| compound | symmetry | system | theory | result |
|---|---|---|---|---|
| americium trichloride(0001) surface | No. 176 | 4.1 Å thin film | r2SCAN | maximum local spin moment 6.031 Bohr magnetons |
| indium gallium zinc oxide | No. 10 | complex formed by Hf replacing In and a Zn monovacancy, chemically ordered alloy | r2SCAN | metastable (-/0) level relative to the valence band maximum 0.22 eV |
| pyrochlore samarium stannate | - | - | r2SCAN | cell volume per atom 13.2 A^3/atom |
| Ag₂Sc₂HfS₆ | No. 162 | - | r2SCAN | zz component of the Hf electric-field-gradient tensor in its principal axis system -1.59 ×10²¹ V/m²; η of the EFG at Hf 0.01; Hf quadrupolar coupling magnitude 129 MHz; highest ν_NQR(Hf) 27.7 MHz; zz component of the S electric-field-gradient tensor in its principal axis system -3.19 ×10²¹ V/m²; η of the EFG at S 0.40 |